At the r2SCAN+rVV10 level, tetragonal Cs8 I5 P1 (I-4, tetragonal) shows a V_zz at the P nucleus of -0.122 ×10²¹ V/m² and an EFG asymmetry (P) of 0.00.
According to DFT-r2SCAN, orthorhombic F2 Ga2 O4 Si1 (Pnma, orthorhombic) has a V_zz at the F nucleus of 12.2 ×10²¹ V/m² and an EFG asymmetry (F) of 0.26.
According to DFT-r2SCAN, NiCoPdS4 (Imma) has a V_zz at the Ni nucleus of -1.28 ×10²¹ V/m², an EFG asymmetry (Ni) of 0.19, an unsigned quadrupole coupling constant (QCC) of Ni of 5.00 MHz, a highest nuclear quadrupole resonance frequency of nickel of 2.52 MHz, a V_zz at the Co nucleus of -1.75 ×10²¹ V/m² and an EFG asymmetry (Co) of 0.34.
At the DFT-r2SCAN level, monoclinic Pt8 Rh2 Zn1 (C2/m, monoclinic) shows a V_zz at the Rh nucleus of -0.50 ×10²¹ V/m², a V_zz at the Zn nucleus of 0.48 ×10²¹ V/m², an EFG asymmetry (Zn) of 0.58, an unsigned quadrupole coupling constant (QCC) of Zn of 1.42 MHz and a highest nuclear quadrupole resonance frequency of zinc of 0.403 MHz.
At the r2SCAN+rVV10 level, rhombohedral FrCmTe2 (R-3m, rhombohedral) shows a V_zz at the Fr nucleus of -26.6 ×10²¹ V/m², an EFG asymmetry (Fr) of 0.00, a V_zz at the Te nucleus of -0.26 ×10²¹ V/m² and an EFG asymmetry (Te) of 0.27.
According to DFT-r2SCAN, tetragonal Rh3 Y4 Zn1 (P4/mmm, tetragonal) has a V_zz at the Y nucleus of 1.69 ×10²¹ V/m², an EFG asymmetry (Y) of 0.50, a V_zz at the Zn nucleus of 0.35 ×10²¹ V/m², an EFG asymmetry (Zn) of 0.00, an unsigned quadrupole coupling constant (QCC) of Zn of 1.02 MHz and a highest nuclear quadrupole resonance frequency of zinc of 0.307 MHz.
According to DFT-r2SCAN, Mg2B24C (P-4n2) has a V_zz at the C nucleus of -0.173 ×10²¹ V/m² and an EFG asymmetry (C) of 0.00.
According to r2SCAN+rVV10, trigonal Br6 Cd1 Pa1 Tl1 (P-31c, trigonal) has a V_zz at the Tl nucleus of 5.05 ×10²¹ V/m², an EFG asymmetry (Tl) of 0.00, a V_zz at the Cd nucleus of 1.81 ×10²¹ V/m², an EFG asymmetry (Cd) of 0.00, a V_zz at the Br nucleus of 12.8 ×10²¹ V/m² and an EFG asymmetry (Br) of 0.82.
According to DFT-r2SCAN, monoclinic As1 Rh2 Sn1 (P2_1/c, monoclinic) has a V_zz at the Sn nucleus of 11.9 ×10²¹ V/m², an EFG asymmetry (Sn) of 0.74, a V_zz at the As nucleus of -9.13 ×10²¹ V/m², an EFG asymmetry (As) of 0.20, an unsigned quadrupole coupling constant (QCC) of As of 68.6 MHz and a highest nuclear quadrupole resonance frequency of arsenic of 34.5 MHz.
At the DFT-r2SCAN level, orthorhombic Ag5 Ba12 Mg1 (Immm, orthorhombic) shows a V_zz at the Mg nucleus of -0.12 ×10²¹ V/m², an EFG asymmetry (Mg) of 0.38, an unsigned quadrupole coupling constant (QCC) of Mg of 0.586 MHz and a highest nuclear quadrupole resonance frequency of magnesium of 0.171 MHz.
According to DFT-r2SCAN, tetragonal ordered Li2Te0.5S0.5 (P4/mmm, tetragonal) has a V_zz at the S nucleus of -2.01 ×10²¹ V/m², an EFG asymmetry (S) of 0.00, an unsigned quadrupole coupling constant (QCC) of S of 3.37 MHz and a highest nuclear quadrupole resonance frequency of sulfur of 1.69 MHz.
At the DFT-r2SCAN level, monoclinic In1 Li2 S4 Y1 (P2/m, monoclinic) shows a V_zz at the Y nucleus of 1.67 ×10²¹ V/m², an EFG asymmetry (Y) of 0.06, a V_zz at the In nucleus of 1.97 ×10²¹ V/m², an EFG asymmetry (In) of 0.79, an unsigned quadrupole coupling constant (QCC) of In of 36.7 MHz and a highest nuclear quadrupole resonance frequency of indium of 5.80 MHz.
At the DFT-r2SCAN level, CoRh6Ga5 (Immm) shows a V_zz at the Co nucleus of -0.95 ×10²¹ V/m², an EFG asymmetry (Co) of 0.45, an unsigned quadrupole coupling constant (QCC) of Co of 9.60 MHz and a highest nuclear quadrupole resonance frequency of cobalt of 2.01 MHz.
At the DFT-r2SCAN level, tetragonal Pd2 Te1 (I4/mmm, tetragonal) shows a V_zz at the Pd nucleus of -1.18 ×10²¹ V/m², an EFG asymmetry (Pd) of 0.00, an unsigned quadrupole coupling constant (QCC) of Pd of 18.8 MHz, a highest nuclear quadrupole resonance frequency of palladium of 5.63 MHz, a V_zz at the Te nucleus of -5.63 ×10²¹ V/m² and an EFG asymmetry (Te) of 0.00.
According to DFT-r2SCAN, hexagonal Cu4 Sc3 Sn2 (P-62m, hexagonal) has a V_zz at the Sc nucleus of -1.28 ×10²¹ V/m², an EFG asymmetry (Sc) of 0.41, an unsigned quadrupole coupling constant (QCC) of Sc of 6.80 MHz, a highest nuclear quadrupole resonance frequency of scandium of 1.43 MHz, a V_zz at the Sn nucleus of -13.4 ×10²¹ V/m² and an EFG asymmetry (Sn) of 0.00.
At the DFT-r2SCAN level, tetragonal Nb4 Ta4 W1 (I4/mmm, tetragonal) shows a V_zz at the Ta nucleus of 7.63 ×10²¹ V/m², an EFG asymmetry (Ta) of 0.71, an unsigned quadrupole coupling constant (QCC) of Ta of 585 MHz, a highest nuclear quadrupole resonance frequency of tantalum of 119 MHz, a V_zz at the Nb nucleus of -0.96 ×10²¹ V/m² and an EFG asymmetry (Nb) of 0.39.